DFT results

Calculations on YPd3Ga2 (space group P6/mmm) with r2SCAN meta-GGA yield a reflectance (450 nm) of 38 %, a reflectance (550 nm) of 58 %, a reflectance (633 nm) of 60 % and a reflectance (650 nm) of 61 %.

Calculations on CaYGa4 (space group I-4m2) with r2SCAN meta-GGA yield a reflectance (450 nm) of 41 %, a reflectance (550 nm) of 42 %, a reflectance (633 nm) of 45 % and a reflectance (650 nm) of 45 %.

Calculations on LaMgCu2Ge2 (space group P-3m1) with r2SCAN meta-GGA yield a reflectance (450 nm) of 45 %, a reflectance (550 nm) of 44 %, a reflectance (633 nm) of 46 % and a reflectance (650 nm) of 47 %.

Calculations on Y2RuIrGa4 (space group Amm2) with r2SCAN meta-GGA yield a reflectance (450 nm) of 47 %, a reflectance (550 nm) of 53 %, a reflectance (633 nm) of 53 % and a reflectance (650 nm) of 52 %.